Computed values

[r²SCAN] Zn₉Ni₄Sc₁₁ (No. 65): energy above hull = 5 meV/atom, cohesive energy = 3.61 eV/atom, states at Fermi level = 0.60 per eV per atom, unenhanced Sommerfeld coefficient = 34.1 mJ/(mol K²), density = 5.27 g/cm³
[r²SCAN] MgIrSb (Pnma): energy above hull = 89 meV/atom, cohesive energy = 4.17 eV/atom, states at Fermi level = 0.39 per eV per atom, unenhanced Sommerfeld coefficient = 2.79 mJ/(mol K²), density = 9.80 g/cm³, formation energy with spin-orbit coupling = -0.353 eV/atom
[r²SCAN] AgGeS2 (Pmn21): energy above hull = 104 meV/atom, cohesive energy = 3.36 eV/atom, states at Fermi level = 0.21 per eV per atom, unenhanced Sommerfeld coefficient = 1.96 mJ/(mol K²), density = 4.67 g/cm³
[r²SCAN] Nb₁₅Ta (No. 65): energy above hull = 1 meV/atom, cohesive energy = 6.53 eV/atom, states at Fermi level = 1.37 per eV per atom, unenhanced Sommerfeld coefficient = 51.7 mJ/(mol K²), density = 9.07 g/cm³, formation energy with spin-orbit coupling = -0.001 eV/atom
[r²SCAN] Ti₄ScSe₈ (No. 5): energy above hull = 17 meV/atom, cohesive energy = 4.76 eV/atom, states at Fermi level = 0.08 per eV per atom, unenhanced Sommerfeld coefficient = 2.3 mJ/(mol K²), density = 5.00 g/cm³
[r2SCAN+rVV10] La₃GeP (No. 59): energy above hull = 65 meV/atom, cohesive energy = 5.19 eV/atom, states at Fermi level = 0.60 per eV per atom, unenhanced Sommerfeld coefficient = 7.05 mJ/(mol K²), density = 5.87 g/cm³
[r²SCAN] YZrAl2 (Pmmm): energy above hull = 93 meV/atom, cohesive energy = 4.67 eV/atom, states at Fermi level = 0.60 per eV per atom, unenhanced Sommerfeld coefficient = 5.64 mJ/(mol K²), density = 4.58 g/cm³
[r²SCAN] In₂Zn₃La₂ (No. 12): energy above hull = 62 meV/atom, cohesive energy = 2.92 eV/atom, states at Fermi level = 0.50 per eV per atom, unenhanced Sommerfeld coefficient = 8.19 mJ/(mol K²), density = 7.01 g/cm³
[r2SCAN+rVV10] Ti₃AgTe₆ (No. 148): energy above hull = 38 meV/atom, cohesive energy = 4.00 eV/atom, states at Fermi level = 0.48 per eV per atom, unenhanced Sommerfeld coefficient = 11.3 mJ/(mol K²), density = 6.36 g/cm³, formation energy with spin-orbit coupling = -0.704 eV/atom
[r²SCAN] AuCu₄Si (No. 74): energy above hull = 86 meV/atom, cohesive energy = 3.93 eV/atom, states at Fermi level = 0.30 per eV per atom, unenhanced Sommerfeld coefficient = 4.20 mJ/(mol K²), density = 10.36 g/cm³, formation energy with spin-orbit coupling = 0.009 eV/atom
[r²SCAN] Cu₁₄Tl₅Se₁₀ (No. 12): energy above hull = 15 meV/atom, cohesive energy = 3.37 eV/atom, states at Fermi level = 0.28 per eV per atom, unenhanced Sommerfeld coefficient = 18.9 mJ/(mol K²), density = 7.72 g/cm³, formation energy with spin-orbit coupling = -0.234 eV/atom
[r²SCAN] RhTi₂N (No. 166): energy above hull = 104 meV/atom, cohesive energy = 6.19 eV/atom, states at Fermi level = 0.86 per eV per atom, unenhanced Sommerfeld coefficient = 8.08 mJ/(mol K²), density = 7.18 g/cm³
[r²SCAN] Zn₄Co₂La₃ (No. 12): energy above hull = 116 meV/atom, cohesive energy = 3.18 eV/atom, states at Fermi level = 0.56 per eV per atom, unenhanced Sommerfeld coefficient = 11.88 mJ/(mol K²), density = 6.70 g/cm³
[r²SCAN] Pt₂ScY (No. 38): energy above hull = 61 meV/atom, cohesive energy = 6.16 eV/atom, states at Fermi level = 0.69 per eV per atom, unenhanced Sommerfeld coefficient = 6.52 mJ/(mol K²), density = 10.65 g/cm³, formation energy with spin-orbit coupling = -1.250 eV/atom
[r2SCAN+rVV10] RhPdSe₄ (No. 10): energy above hull = 18 meV/atom, cohesive energy = 3.92 eV/atom, states at Fermi level = 0.27 per eV per atom, unenhanced Sommerfeld coefficient = 3.78 mJ/(mol K²), density = 7.39 g/cm³
[r²SCAN] Ga₃Y (No. 194): energy above hull = 8 meV/atom, cohesive energy = 3.74 eV/atom, states at Fermi level = 0.25 per eV per atom, unenhanced Sommerfeld coefficient = 2.32 mJ/(mol K²), density = 6.45 g/cm³
[r²SCAN] GaAgPd₂Sc₄ (No. 166): energy above hull = 27 meV/atom, cohesive energy = 4.43 eV/atom, states at Fermi level = 0.59 per eV per atom, unenhanced Sommerfeld coefficient = 11.12 mJ/(mol K²), density = 6.35 g/cm³
[r²SCAN] Cr2Ni3B6 (Amm2): energy above hull = 36 meV/atom, cohesive energy = 5.57 eV/atom, states at Fermi level = 0.47 per eV per atom, unenhanced Sommerfeld coefficient = 12.1 mJ/(mol K²), density = 6.63 g/cm³
[r²SCAN] MoNb₂Ta₄ (No. 2): energy above hull = 38 meV/atom, cohesive energy = 7.22 eV/atom, states at Fermi level = 1.09 per eV per atom, unenhanced Sommerfeld coefficient = 17.99 mJ/(mol K²), density = 13.52 g/cm³, formation energy with spin-orbit coupling = -0.038 eV/atom
[r2SCAN+rVV10] NbRb₂Br₈ (No. 12): energy above hull = 127 meV/atom, cohesive energy = 3.03 eV/atom, states at Fermi level = 0.18 per eV per atom, unenhanced Sommerfeld coefficient = 4.7 mJ/(mol K²), density = 3.48 g/cm³
[r²SCAN] InTiSc (No. 63): energy above hull = 31 meV/atom, cohesive energy = 4.04 eV/atom, states at Fermi level = 0.53 per eV per atom, unenhanced Sommerfeld coefficient = 3.75 mJ/(mol K²), density = 5.50 g/cm³
[r²SCAN] Al₃Ti₈ (No. 12): energy above hull = 34 meV/atom, cohesive energy = 4.66 eV/atom, states at Fermi level = 0.68 per eV per atom, unenhanced Sommerfeld coefficient = 17.7 mJ/(mol K²), density = 4.18 g/cm³
[r²SCAN] InZn₃Ag₆ (No. 11): energy above hull = 27 meV/atom, cohesive energy = 2.43 eV/atom, states at Fermi level = 0.26 per eV per atom, unenhanced Sommerfeld coefficient = 6.1 mJ/(mol K²), density = 9.52 g/cm³
[r²SCAN] TaZr₂Si₂ (No. 127): energy above hull = 0.0 meV/atom, cohesive energy = 6.62 eV/atom, states at Fermi level = 0.35 per eV per atom, unenhanced Sommerfeld coefficient = 4.15 mJ/(mol K²), density = 7.91 g/cm³, formation energy with spin-orbit coupling = -0.883 eV/atom
[r²SCAN] Al₃Cu₂Hf₂ (No. 63): energy above hull = 111 meV/atom, cohesive energy = 4.82 eV/atom, states at Fermi level = 0.43 per eV per atom, unenhanced Sommerfeld coefficient = 7.00 mJ/(mol K²), density = 8.31 g/cm³, formation energy with spin-orbit coupling = -0.346 eV/atom
[r²SCAN] RuFe₅V₆ (No. 71): energy above hull = 107 meV/atom, cohesive energy = 4.90 eV/atom, states at Fermi level = 0.94 per eV per atom, unenhanced Sommerfeld coefficient = 26.6 mJ/(mol K²), density = 7.50 g/cm³
[r²SCAN] AlGa₂Au₃ (No. 59): energy above hull = 39 meV/atom, cohesive energy = 3.50 eV/atom, states at Fermi level = 0.28 per eV per atom, unenhanced Sommerfeld coefficient = 4.02 mJ/(mol K²), density = 12.06 g/cm³, formation energy with spin-orbit coupling = -0.261 eV/atom
[r²SCAN] SnCuAs₂ (No. 122): energy above hull = 41 meV/atom, cohesive energy = 3.26 eV/atom, states at Fermi level = 0.57 per eV per atom, unenhanced Sommerfeld coefficient = 5.40 mJ/(mol K²), density = 5.79 g/cm³, formation energy with spin-orbit coupling = -0.036 eV/atom
[r²SCAN] Pd4Sb (Cmmm): energy above hull = 71 meV/atom, cohesive energy = 4.08 eV/atom, states at Fermi level = 0.44 per eV per atom, unenhanced Sommerfeld coefficient = 5.20 mJ/(mol K²), density = 10.42 g/cm³, formation energy with spin-orbit coupling = -0.282 eV/atom
[r²SCAN] Pt₃Ba (No. 166): energy above hull = 0.0 meV/atom, cohesive energy = 5.48 eV/atom, states at Fermi level = 0.53 per eV per atom, unenhanced Sommerfeld coefficient = 4.96 mJ/(mol K²), density = 12.18 g/cm³, formation energy with spin-orbit coupling = -0.685 eV/atom
[r²SCAN] Ga₄Pt₄La₃ (No. 71): energy above hull = 0.0 meV/atom, cohesive energy = 5.29 eV/atom, states at Fermi level = 0.47 per eV per atom, unenhanced Sommerfeld coefficient = 12.1 mJ/(mol K²), density = 10.89 g/cm³, formation energy with spin-orbit coupling = -1.100 eV/atom
[r²SCAN] PdGd (No. 63): energy above hull = 0.0 meV/atom, cohesive energy = 4.91 eV/atom, states at Fermi level = 0.66 per eV per atom, unenhanced Sommerfeld coefficient = 3.12 mJ/(mol K²), density = 9.58 g/cm³